We ran r2SCAN on chalcopyrite CdSiAs2 [#122] and found that its unit cell volume (16 atoms) is 382.7 Å³ and its volume per atom is 23.92 Å³.
When HfSSe [P-3m1] is calculated with LDA, the volume of the unit cell is 131.8 Å³ and the number of formula units Z is 2.
We ran r2SCAN on Sr2NiRh [Amm2] and found that its unit cell volume (Z = 2) is 212.4 Å³ and its volume per atom is 26.55 Å³.
When HfMoC2 [#160] is calculated with r2SCAN, the cell volume V (hexagonal axes, 12 atoms) is 136.9 Å³.
We ran SevenNet-0 (machine-learned potential) on GaInB2N4 [#8] and found that its cell volume (16 atoms) is 151.6 Å³.
We ran PBEsol on RuCo3 [R-3m] and found that its conventional cell volume (hexagonal axes) is 134.8 Å³ and its number of atoms in the cell is 12.
We ran r2SCAN on La3Cu3Al [#63] and found that its unit-cell volume (28 atoms) is 646.0 Å³.
We ran PW91 on cubic SrF2 and found that its volume of the conventional unit cell is 200.4 Å³ and its number of formula units Z is 4.
When Sc3In2GaN6 [P2/m] is calculated with PET-OMAD-S (machine-learned potential), the unit cell volume (Z = 1) is 136.7 Å³.
We ran OFR2 on SrOs2O6 [#162] and found that its volume of the unit cell is 124.8 Å³, its number of formula units Z is 1 and its volume per atom is 13.87 Å³.
We ran BEEF-vdW on LuNbSe4 [#13] and found that its volume of the conventional unit cell is 302.0 Å³, its number of atoms in the cell is 12 and its volume per atom is 25.17 Å³.
When KLaSe2 [#164] is calculated with PBEsol, the unit-cell volume is 128.0 Å³ and the number of atoms in the cell is 4.
When BaAlGaB2O7 [#146] is calculated with r2SCAN+D4, the unit-cell volume (hexagonal axes) is 545.2 Å³ and the number of atoms in the cell is 36.
We ran r2SCAN+D3 on B2 RhAl and found that its unit cell volume (Z = 1) is 26.02 Å³.
We ran HSE06 on In3AlAs4 [P3m1] and found that its volume of the conventional unit cell (8 atoms) is 216.2 Å³.
We ran PET-MAD-S 1.6 (machine-learned potential) on NbTe [#194] and found that its unit-cell volume (4 atoms) is 86.28 Å³.